Simulation summary

Q: What does PBEsol+DMFT give for YHfNi2 in P4/mmm?
A: The electronic heat capacity coefficient γ is 10.232 mJ/(mol K²).

Q: What does PBEsol+DMFT give for the (100) surface of tetragonal TaVGe in #129 (5.4 Å thick layer)?
A: The electronic heat capacity coefficient γ is 6.744 mJ/(mol K²).

Q: What does PBEsol+DMFT give for orthorhombic HfCoZn in #63 ([100] axis strained uniaxially by -0.75%)?
A: The electronic heat capacity coefficient γ is 4.185 mJ/(mol K²).

Q: What does PBEsol+DMFT give for trigonal Mg6Ir2Rh in #164?
A: The electronic heat capacity coefficient γ is 8.136 mJ/(mol K²).

Task: estimate the PBEsol+DMFT result for cubic Ba2RuZnO6 in #225 (remark: not the ground state).
Answer: electronic heat capacity coefficient γ 47.42 mJ/(mol K²)

Task: estimate the PBEsol+DMFT result for orthorhombic NiCu3Al4 in #65.
Answer: electronic heat capacity coefficient γ 4.280 mJ/(mol K²)

Task: estimate the PBEsol+DMFT result for TiIr4Al5 in P4/mmm.
Answer: electronic heat capacity coefficient γ 8.90 mJ/(mol K²)

Q: What does PBEsol+DMFT give for orthorhombic Ni3S in #63?
A: The electronic heat capacity coefficient γ is 12.728 mJ/(mol K²).